DFT results

Q: What does RPBE give for a (001)-oriented surface of P8 Ta6 Ti1 W1 [Cmm2, #35]?
A: The adsorption energy of intact N2 (RPBE) is -1.55 eV.